DFT results

When Fm-3m ThGe(100) on P42/nmc ZrO2(100) is calculated with r2SCAN+rVV10, the minimum distance across the interface d_min is 2.12 Å and the interface dipole Δ is 1.32 eV. When cubic AuZn(110) on cubic RbHgF₃(110) is calculated with r2SCAN+rVV10, the minimum distance across the interface d_min is 1.88 Å and the interface dipole Δ is -0.491 eV. When Fm-3m TiN(100) on C2/m As2Te3(001) is calculated with r2SCAN+rVV10, the minimum distance across the interface d_min is 2.64 Å and the interface dipole Δ is -1.80 eV. We ran r2SCAN+rVV10 on trigonal silicon ditelluride (0001) on triclinic HZO(101) [baddeleyite (-101)], fit 3 and found that its minimum distance across the interface d_min is 2.01 Å and its interface dipole Δ is -0.204 eV. We ran r2SCAN+rVV10 on pyrite-type palladium diantimonide (111) on hexagonal molybdenum disulfide (0001) and found that its minimum distance across the interface d_min is 2.35 Å. When cubic titanium nitride (100) on cubic yttrium nitride (100) is calculated with r2SCAN+rVV10, the minimum distance across the interface d_min is 2.42 Å and the interface dipole Δ is 0.224 eV. We ran r2SCAN+rVV10 on hexagonal nickel antimonide (10-11) on tetragonal AgLaOS(102) and found that its minimum distance across the interface d_min is 2.04 Å and its interface dipole Δ is 1.07 eV. We ran r2SCAN+rVV10 on rock-salt neodymium monotelluride (100) on cubic scandium dodecaboride (111) and found that its minimum distance across the interface d_min is 2.52 Å and its work function difference (film minus the substrate) is -2.87 eV. When Fm-3m Au(100) on Pmn21 Te2SO7(010) is calculated with r2SCAN+rVV10, the minimum distance across the interface d_min is 2.85 Å and the interface dipole Δ is 0.363 eV. We ran r2SCAN+rVV10 on Pm-3m NbIr3(110) on P-4m2 Si3Ge(112) [diamond structure (110)] and found that its minimum distance across the interface d_min is 2.33 Å and its interface dipole Δ is -0.49 eV. When hexagonal vanadium aluminum carbide (0001) on tetragonal AgLaOS(001) is calculated with r2SCAN+rVV10, the minimum distance across the interface d_min is 2.56 Å. When P4/nmm AgLaOS(001) on Fm-3m ScN(100) is calculated with r2SCAN+rVV10, the minimum distance across the interface d_min is 2.18 Å. We ran r2SCAN+rVV10 on cubic cobalt aluminide (110) on tetragonal AlGaAs₂(100) [zincblende (110)] and found that its minimum distance across the interface d_min is 2.28 Å and its interface dipole Δ is 0.655 eV. We ran r2SCAN+rVV10 on cubic YMg(100) on cubic scandium fluoride (100) and found that its minimum distance across the interface d_min is 2.29 Å and its interface dipole Δ is -1.05 eV. We ran r2SCAN+rVV10 on hexagonal manganese bismuth (10-10) on cubic chromium nitride (100) and found that its minimum distance across the interface d_min is 2.60 Å and its interface dipole Δ is 0.45 eV. We ran r2SCAN+rVV10 on Fm-3m TiN(100) on I-4 ZnIn2Se4(001), fit 2 and found that its minimum distance across the interface d_min is 2.66 Å and its interface dipole Δ is -1.63 eV. We ran r2SCAN+rVV10 on fcc copper(111) on rhombohedral RbLaO₂(0001) and found that its minimum distance across the interface d_min is 3.30 Å and its interface dipole Δ is 3.22 eV. We ran r2SCAN+rVV10 on L10 NbIr(110) on tetragonal SrTiN₂(001) and found that its minimum distance across the interface d_min is 2.07 Å and its interface dipole Δ is 3.55 eV. We ran r2SCAN+rVV10 on P63/mmc Ti2AlN(0001) on Fm-3m MgO(100) and found that its minimum distance across the interface d_min is 2.42 Å and its interface dipole Δ is 2.75 eV. We ran r2SCAN+rVV10 on Fm-3m Cu(100) on R-3 ZnTiO3(10-14), fit 2 and found that its minimum distance across the interface d_min is 1.96 Å and its interface dipole Δ is -0.506 eV. When Pnma TiSi(110) on P63/mmc MoSe2(0001) is calculated with r2SCAN+rVV10, the minimum distance across the interface d_min is 2.62 Å and the interface dipole Δ is -0.35 eV. When orthorhombic ditungsten carbide (101) on rhombohedral RbErO₂(0001) is calculated with r2SCAN+rVV10, the minimum distance across the interface d_min is 3.44 Å and the interface dipole Δ is 3.17 eV. We ran r2SCAN+rVV10 on Fm-3m CdF2(110) on I41/a BaAu2O4(112) and found that its minimum distance across the interface d_min is 2.05 Å. We ran r2SCAN+rVV10 on B2 TiRe(110) on perovskite SrBiO₃(10-1) and found that its minimum distance across the interface d_min is 1.98 Å and its interface dipole Δ is 1.32 eV.